BaRhAs in P213
functional: r²SCAN+rVV10
unit-cell volume (12 atoms): 295.2 Å³

Co5NiAl6 in Cmmm
functional: PBEsol
unit-cell volume (24 atoms): 272.1 Å³

PtNa2Br6 in Fm-3m
functional: r²SCAN+rVV10
unit-cell volume: 1028 Å³
number of formula units Z: 4
volume per atom: 28.55 Å³

Ag3Co5 in Pmm2
functional: PBEsol
unit-cell volume (8 atoms): 102.9 Å³

2H-AlAgO2
functional: AM05
unit-cell volume (8 atoms): 87.76 Å³
volume per atom: 10.97 Å³

WMoReSe9 in P3m1
functional: r2SCAN
unit-cell volume (12 atoms): 371.5 Å³
volume per atom: 30.96 Å³

Cu3W4YO12 in Im-3
functional: SevenNet-l3i5 (machine-learned potential)
unit-cell volume: 466.2 Å³
number of formula units Z: 2

HfBe2Ba2O6 in C2/m
functional: r2SCAN
unit-cell volume: 293.9 Å³
number of formula units Z: 2
volume per atom: 13.36 Å³

ordered Hf0.5Ti0.5V5 in C2/m
functional: HSE06
unit-cell volume: 341.3 Å³
number of atoms in the cell: 24

ZnKSH in R-3m
functional: MS0
unit-cell volume (hexagonal axes, Z = 6): 474.0 Å³

MnHf3Te8 in R-3m
functional: r²SCAN+rVV10
unit-cell volume (hexagonal axes): 1105 Å³
number of formula units Z: 3
volume per atom: 30.70 Å³

Pd2NiTi3Ge3 in Amm2
functional: mBEEF
unit-cell volume (18 atoms): 264.1 Å³
volume per atom: 14.67 Å³

GaCoSr in Pbcm
functional: PBE
unit-cell volume: 252.7 Å³
number of atoms in the cell: 12
volume per atom: 21.06 Å³

W2HfO8 in P-3m1
functional: r²SCAN+D3(BJ)-ATM+SOC
unit-cell volume (Z = 1): 176.9 Å³
volume per atom: 16.08 Å³

BiHgSb in P3m1
functional: mBEEF
unit-cell volume: 90.73 Å³
number of atoms in the cell: 3
volume per atom: 30.24 Å³

InN in P63/mmc
functional: PBEsol
unit-cell volume: 51.66 Å³
number of formula units Z: 2

PdNi2Te4 in Fd-3m
functional: r2SCAN
unit-cell volume: 1287 Å³
number of formula units Z: 8
volume per atom: 22.98 Å³

GaN
functional: PBE
unit-cell volume: 48.60 Å³
number of formula units Z: 2

MoIrP in Pnma
functional: r2SCAN
unit-cell volume (12 atoms): 166.2 Å³

Pt2PdP6 in Pbca
functional: r²SCAN+rVV10
unit-cell volume (Z = 4): 560.5 Å³
volume per atom: 15.57 Å³

Ga2Pd5Mg in I4/mmm
functional: r2SCAN
unit-cell volume: 237.5 Å³
number of formula units Z: 2

TaFeAl2 in P1
functional: r2SCAN
unit-cell volume: 1154 Å³
number of atoms in the cell: 80

NiTaGe in Pnma
functional: r2SCAN
unit-cell volume: 167.7 Å³
number of formula units Z: 4

Ca2Hf7O16 in R-3
functional: r2SCAN
unit-cell volume (hexagonal axes, Z = 3): 913.5 Å³